Formula  Space group  Case  Method  Result
monoclinic In(SeO₃)F  P2₁/m, #11  -  r2SCAN  density ρ 4.80 g/cm3
monoclinic Ba₂GeP₂  P2₁/c, #14  T = 300 K  r²SCAN+rVV10  κL along a 2.1 W/(m·K); lattice thermal conductivity κl in the b direction 2.3 W/(m·K); κ_lat (c axis) 2.4 W/(m·K)
tetragonal Hf₂ON₂  I4/mmm, #139  C_{O} center  r²SCAN with HSE06 band edges  number of unpaired electrons in the +2 charge state 0.00; number of unpaired electrons in the 0 charge state 2; number of unpaired electrons in the -1 charge state 1; number of unpaired electrons in the -2 charge state 0.00
R-3m PtCoO2(01-12) on P6222 CrSi2(10-10)  -  -  r²SCAN+rVV10  shortest nearest-neighbour distance across the interface 1.80 Å
Cr5P3  P63/mcm  -  r2SCAN  DOS at EF 0.61 per eV per atom
cubic magnesium cadmium oxide (MgCd₃O₄)  P4̄3m, #215  hole transport  HSE06 with spin–orbit coupling  S at carrier concentration 1e+18 cm⁻³ and T = 600 K 860 μV/K; S at carrier concentration 1e+19 cm⁻³ and T = 600 K 661 μV/K; S at carrier concentration 1e+20 cm⁻³ and T = 600 K 463 μV/K; S at carrier concentration 1e+21 cm⁻³ and T = 600 K 264 μV/K
tetragonal NaLiRaSnSe₄  I4̄, #82  +3.6% [001] uniaxial strain, lateral dimensions fixed  HSE06  calculated energy gap 2.9 eV
triclinic zinc indium bismuth telluride (ZnIn₃BiTe₄)  P1, #1  -  LDA  calculated Eg (direct) 0.525 eV